Calculated properties

Task: estimate the r2SCAN result for monoclinic Li2AgNpO6 (C2/m, No. 12).
Answer: volume per atom 12 Å³ per atom

Q: What does r2SCAN+SOC give for rhombohedral Zn2In2O5 (R3m, No. 160)?
A: The valence-band spin splitting Δv is 0.00 meV and the conduction-band spin splitting is 0.00 meV.

Task: estimate the r2SCAN result for ScIr5Ga4 (P4/mmm) (remark: metallic, and in good metals electrons carry most of the heat).
Answer: B/G ratio 2.60, longitudinal elastic wave velocity (vl) 4.83 km s⁻¹, transverse sound velocity 2.43 km s⁻¹, Debye sound velocity vD 2.73 km s⁻¹, characteristic Debye temperature Θ 334 K and minimal lattice thermal conductivity (k_min) 0.91 W m-1 K-1

Task: estimate the PET-OMat-S (machine-learned potential) result for hexagonal NaAlSbH (P6_3mc, No. 186).
Answer: enthalpy of formation -0.3 eV per atom

Task: estimate the r2SCAN result for orthorhombic Sc3Mg3Ag2 (Pmmm, No. 47).
Answer: hyperbolic window width 0.00 eV and mean imaginary dielectric constant ε₂ due to interband transitions at wavelengths of 800 to 2500 nm 30

Q: What does r2SCAN+SOC give for holes in BaVN2 (Cmce) (remark: The undoped crystal's own electrons and holes change the coefficient by 10 μV/K or more up to 10¹⁸ per cm³ at 300 K, up to 10²⁰ at 600 K and up to 10²¹ at 900 K, and the second set's often at heavier doping and lower temperature too. Those values, of which some even have their sign reversed, hang on the gap, and on giving electrons and holes the same relaxation time. r2SCAN usually makes a gap too narrow)?
A: The (PF/τ)_max (300 K) is 4.6 ×10¹⁰ W/(m K² s), the (PF/τ)_max (600 K) is 10 ×10¹⁰ W/(m K² s) and the (PF/τ)_max (900 K) is 8.9 ×10¹⁰ W/(m K² s).

Task: estimate the HSE06 result for cubic ZrRuCoGa (F-43m, No. 216) (remark: doubtful).
Answer: calculated minimum direct band gap 0.336 eV

Task: estimate the r2SCAN+U result for orthorhombic Sr2MnTiO5 (Ima2, No. 46).
Answer: me* along c 0.52 m_0 and conduction-band effective mass along b 0.54 m_0